First-principles data

When a tetragonal AgCd2AlTe4(001) slab [I-42m] (outermost layer a half layer of Cd, subsurface 2 Te, from the bulk band edges) is calculated with r²SCAN+rVV10, the surface ionization energy is 5.30 eV.
We ran DFT-r2SCAN on a trigonal GeSi8As7(0001) slab [P-3m1] and found that its surface ionization energy is 4.96 eV.
When a monoclinic HgGaAlGeP4(101) slab [P21] is calculated with DFT-r2SCAN, the surface ionization energy is 5.45 eV.
We ran DFT-PBEsol on a trigonal Sr2CdO3(11-20) slab [P-3m1] (thickness t = 10.6 Å) and found that its surface ionization energy is 3.77 eV.
When the (11-2) surface of Cu2CdSiSe3S [Cm] (ending in Se over Si, from the bulk band edges) is calculated with DFT-r2SCAN, the surface ionization energy is 5.18 eV.
When a triclinic Cu2Mg(PO4)2(100) slab [P1] (outermost layer a half layer of Cu, subsurface O, O and Mg, from the bulk band edges) is calculated with DFT-HSE06, the surface ionization energy is 8.23 eV.
When a monoclinic CaMgCd2S4(010) slab [Pc] is calculated with r²SCAN+rVV10, the surface ionization energy is 5.75 eV.
We ran DFT-r2SCAN on a rhombohedral SrB2S4(0001) slab [R-3] (outermost layer Sr, subsurface 3 S, from the bulk band edges) and found that its surface ionization energy is 7.30 eV.
We ran DFT-r2SCAN on a cubic LiSbF4(210) slab [P213] (outermost layer F, subsurface Sb, from the bulk band edges) and found that its surface ionization energy is 7.15 eV.
When a cubic Sr2MgWO6(100) slab (outermost layer Sr2O2, subsurface MgWO4, from the bulk band edges) is calculated with DFT-HSE06, the surface ionization energy is 5.58 eV.
We ran DFT-r2SCAN on the (010) surface of Na3VOS3 [Cmc21] (ending in Na3S3 over VO, from the bulk band edges) and found that its surface ionization energy is 5.62 eV.
We ran DFT-HSE06 on a tetragonal Sr3Cu2Sc2O5S2(103) slab [I4/mmm] (outermost layer Sr, subsurface CuO (out of CuScO2) and S, from the bulk band edges) and found that its surface ionization energy is 3.48 eV.
When a free-standing 2D crystal of ordered In0.75Ga0.25Te (uniaxial Δa/a_0 = -1.5%, with a the shortest lattice vector) is calculated with DFT-r2SCAN (remark: doubtful), the ionization energy is 5.66 eV.
We ran DFT-HSE06 on an orthorhombic CaCoTe2O8(111) slab [Cmmm] (outermost layer a half layer of CoO2, subsurface O, from the bulk band edges) and found that its surface ionization energy is 7.70 eV.
When a monoclinic Cu2ZnSiSe2S2(100) slab [C2] is calculated with DFT-r2SCAN, the surface ionization energy is 4.86 eV.
We ran DFT (LDA) on a monoclinic ordered Rb0.2Na0.8I(010) slab [C2/m] (thickness t = 6.9 Å) and found that its surface ionization energy is 5.26 eV.